First-principles data

CuMnIn₄S₈ (No. 160)
functional: DFT-r2SCAN
bulk modulus: 76 GPa

BiZnO₂F (No. 99), 300 K
functional: r²SCAN+rVV10
frequency below which phonons contribute 50% of κL in 100 nm grains: 64 cm⁻¹
frequency below which phonons contribute 90% of κL in 100 nm grains: 406 cm⁻¹

UAl (100) surface (No. 51)
functional: DFT-r2SCAN
surface formation energy: 1.27 J m⁻²

CaMn₃Ga₄O₁₂ (No. 204)
functional: DFT-HSE06
computed single-spin-channel band gap: 5.13 eV

CaPd2SiAs (I4mm)
functional: DFT-PBEsol
V/N: 17.6 A^3/atom

Li₄IrCu (No. 191)
functional: DFT-r2SCAN
calculated density: 6.05 g/cm^3
cohesion energy: 2.96 eV per atom
DOS(EF): 0.232 per eV per atom

Na₂GeAs₂ (No. 72)
functional: r²SCAN+rVV10 shifted to the HSE06 gap
long-wavelength index of refraction: 2.85
ε∞: 8.11
refractive index at a wavelength of 589 nm: 3.47
optical anisotropy Δn in the long-wavelength limit: 0.405
birefringence Δn at 589 nm: 0.520
threshold energy for direct absorption of 1 per micrometer: 1.71 eV

CaCu2O2 (I41/amd), electrons
functional: HSE06 with spin–orbit coupling
thermoelectric power at 900 K and a carrier density of 1e+18 cm⁻³: -484 uV/K
thermoelectric power at 900 K and a carrier density of 1e+19 cm⁻³: -290 uV/K
thermoelectric power at 900 K and a carrier density of 1e+20 cm⁻³: -122 uV/K

Cs₄CuGe₂O₇ (No. 2)
functional: r²SCAN+U
⟨q_Bader⟩(Cs): 0.86 e
⟨q_Bader⟩(Cu): 1.06 e
⟨q_Bader⟩(Ge): 2.38 e
⟨q_Bader⟩(O): -1.32 e

LuNi₃Cu₂ (101̄7) surface (No. 160), non-spin-polarized
functional: DFT-r2SCAN
surface formation energy: 2.10 J m⁻²

Zn2W3O8 (P213), temperature: 300, grain: 50
functional: Boltzmann equation in PET-MAD, on a structure that the potential relaxed and DFT didn't
mean lattice thermal conductivity κL at room temperature (BTE, machine learning potential): 7.41 W/(m·K)
κL along the highest-κL direction (BTE, MLIP, 300 K): 7.41 W/(m·K)
MLIP-BTE phonon thermal conductivity at room temperature, minimised over all directions: 7.41 W/(m·K)
mean lattice contribution to the thermal conductivity at room temperature with all elements monoisotopic (Boltzmann equation, machine-learnt potential): 7.46 W/(m·K)
average phonon broadening relative to mode frequency at room temperature from the BTE with a machine-learning force field: 1.61 %
MLIP-BTE fraction of phonon thermal conductivity arising from intermode tunneling at room temperature: 4.14 %

YSc₃Hf₄Ag₄ (No. 8)
functional: AM05
density of states within about 0.4 eV of the Fermi energy: 0.890 states/eV per atom

Pt₂Pd₂In (No. 71)
functional: r²SCAN-L
density of states within about 0.2 eV of the Fermi energy: 0.799 states/eV per atom

TaNb2C2 (Immm), on the lattice of ZrNb2C2
functional: r²SCAN+SOC
density of states within about 0.2 eV of the Fermi energy: 0.417 states/eV per atom

LiMgOF (P4/mmm)
functional: DFT-r2SCAN
bulk modulus: 122 GPa

Na₃Tm₂InSe₆ (No. 12), Eu incorporated on the Na sublattice, 4g site at (0, 0.33, 0)
functional: r²SCAN+rVV10 with HSE06 band edges
remark: further charges may be stable; 4f levels left out
transition level ε(2+/1+) measured from the VBM: 0.57 eV
transition level ε(2+/1+) measured down from the CBM: 1.63 eV
transition level ε(1+/0) measured from the VBM: 2.11 eV
transition level ε(1+/0) measured down from the CBM: 0.10 eV

Cs₄Cd₂GeSiTe₈ (100) surface (No. 111)
functional: r²SCAN+rVV10
surface formation energy: 0.29 J m⁻²

LiMgFeO₃ (No. 44)
functional: r²SCAN-L
remark: doubtful
electron effective mass m*: 3.23 m_e

Nb3TeCl7 (P3m1)
functional: DFT (LDA)
electron effective mass m*: 1.79 m_e

KBi₄F₁₃ (No. 82)
functional: DFT-r2SCAN
convex hull distance ΔE_hull: 0.0 meV atom⁻¹
cohesion energy: 3.88 eV per atom
calculated density: 7.18 g/cm^3
E_form (SOC): -2.554 eV per atom

ReAlSn (No. 107)
functional: SevenNet-0 (machine-learned potential)
Voigt–Reuss–Hill shear modulus: 23.73 GPa
E_VRH: 66.57 GPa
second-order elastic constant C11: 205.8 GPa
second-order elastic constant C12: 162.5 GPa
second-order elastic constant C13: 99.19 GPa
second-order elastic constant C33: 92.37 GPa

RbCuCrF6 (C2)
functional: r²SCAN+U
convex hull distance ΔE_hull: 15 meV atom⁻¹
calculated density: 3.88 g/cm^3

BaSr₂Mn₂Si₄O₁₄ (No. 5)
functional: r²SCAN+U
per-atom electron population of the occupied Ba(5p) states: 5.9
normalized first moment of the occupied Ba 5p projected density of states about the VBM: -10.98 eV
per-atom electron population of the occupied Mn(3d) states: 4.9
normalized first moment of the occupied Mn 3d projected density of states about the VBM: -3.20 eV
per-atom electron population of the occupied Si(3p) states: 0.9
normalized first moment of the occupied Si 3p projected density of states about the VBM: -5.42 eV

ZrTi₂Pt₃Si₃ (No. 156)
functional: DFT-r2SCAN
lowest q = 0 optical phonon frequency ν_opt (minus sign if imaginary): 75.58 cm⁻¹

Cr3Nb9S16 (P-6)
functional: DFT-r2SCAN
ΔHf: -1.16 eV per atom

LaYBi₂ (No. 166)
functional: MACE-MPA-0 (machine-learned potential)
ΔHf: -0.99 eV per atom

GaSF (No. 160), at 4 GPa
functional: r²SCAN+D3(BJ)
remark: without LO-TO splitting
highest phonon wavenumber at q = 0 (without LO–TO splitting): 650 cm⁻¹

Ba₂V₂OSe₂F₂ (No. 139)
functional: DFT-r2SCAN
shear modulus: 43.7 GPa
E: 109 GPa
Poisson ratio (ν): 0.25
calculated density: 5.69 g/cm^3
B: 68.0 GPa
elastic anisotropy index Aᵁ: 0.51

TmCuB₅O₁₀ (No. 72)
functional: DFT-r2SCAN
remark: 4f levels left out
convex hull distance ΔE_hull: 22 meV atom⁻¹
calculated density: 4.50 g/cm^3
net magnetic moment excluding 4f moments: 1 μB per formula unit

hexagonal YGaO₃ (No. 185)
functional: DFT-r2SCAN
average on-site force constant of Y: 266 N/m
average on-site force constant of Ga: 271 N/m
average on-site force constant of O: 197 N/m

NaSnP (No. 186)
functional: PBEsol+D3(BJ)
V/N: 24.1 A^3/atom

Ag₃Ge₅P₆ (411) surface (No. 217)
functional: DFT-r2SCAN
remark: perhaps lowered by a distortion
surface formation energy: 0.92 J m⁻²